Calculated properties

## ThTaN3 (Pnma, orthorhombic)
r2SCAN meta-GGA results
computed band gap: 0.96 eV

## (0001)-oriented Zr5CuBi3 surface (P63/mcm, hexagonal), terminated by Zr (out of Zr2Cu), with Zr3Bi3 beneath
r2SCAN meta-GGA results
work function: 3.25 eV